DFT results

We ran r2SCAN+rVV10 on 2H-VS2 in P63/mmc and found that its barrier to sliding is 1.52 meV/Å² and its barrier to sliding, at the harder gap if there are two is 1.52 meV/Å².
When boron monosulfide (BS) in R3m, no. 160 is calculated with optB86b-vdW, the barrier to sliding is 1.01 meV/Å² and the barrier to sliding, at the harder gap if there are two is 1.01 meV/Å².